{"formula": "Pd2BiTe", "sg": "P-6m2", "xc": "r2SCAN+rVV10", "volume of the conventional unit cell (4 atoms) [Å³]": 87.44, "volume per atom [Å³]": 21.86}
{"formula": "Bi2In2Sb2Te9", "sg": "C2/m", "xc": "rVV10", "unit cell volume (Z = 2) [Å³]": 1028}
{"formula": "Mn8RuZn7Bi8", "sg": "Fm-3m", "xc": "PBE", "conventional cell volume (96 atoms) [Å³]": 1934, "volume per atom [Å³]": 20.15}
{"formula": "3R-CuInO2", "xc": "PET-OMat-S (machine-learned potential)", "conventional cell volume (hexagonal axes) [Å³]": 170.9, "number of atoms in the cell": 12}
{"formula": "TaVC", "sg": "P2/m", "xc": "r2SCAN+rVV10", "cell volume [Å³]": 73.38, "number of formula units Z": 2, "volume per atom [Å³]": 12.23}
{"formula": "Fe4Co3Ni", "sg": "P4/mmm", "xc": "MEAM (force field)", "cell volume [Å³]": 93.02, "number of formula units Z": 1, "volume per atom [Å³]": 11.63}
{"formula": "sulvanite-type Cu3TaSe4", "sg": "P-43m", "xc": "LDA", "volume of the unit cell [Å³]": 168.5, "number of atoms in the cell": 8}
{"formula": "Sc2AlIn3N6", "sg": "P1", "xc": "PBE", "unit cell volume (12 atoms) [Å³]": 174.6}
{"formula": "CrIr3", "sg": "Pm-3m", "xc": "PBEsol", "cell volume (Z = 1) [Å³]": 53.95}
{"formula": "Ta3Pd", "sg": "Cmmm", "xc": "EAM (force field)", "remark": "doubtful: it relaxed to a cell whose proportions differ from the given one's by over 8%", "cell volume (8 atoms) [Å³]": 141.1}
{"formula": "RbSn4P3O12", "sg": "F-43c", "xc": "MACE-MPA-0 (machine-learned potential)", "unit cell volume [Å³]": 3087, "number of atoms in the cell": 160, "volume per atom [Å³]": 19.29}
{"formula": "Ca2AlCrF10", "sg": "P-1", "xc": "r2SCAN", "unit cell volume [Å³]": 189.9, "number of formula units Z": 1}